## LiCeSn₂ (space group Cmcm, no. 63)
r²SCAN results
energy above hull: 6 meV/atom
cohesive energy: 3.65 eV/atom
states at Fermi level: 0.38 per eV per atom
unenhanced Sommerfeld coefficient: 3.60 mJ/(mol K²)
density: 6.44 g/cm³
formation energy with spin-orbit coupling: -0.637 eV/atom

## TaMoPt₆ (space group Pmm2, no. 25)
r²SCAN results
energy above hull: 13 meV/atom
cohesive energy: 6.50 eV/atom
states at Fermi level: 0.51 per eV per atom
unenhanced Sommerfeld coefficient: 9.68 mJ/(mol K²)
density: 19.52 g/cm³
formation energy with spin-orbit coupling: -0.523 eV/atom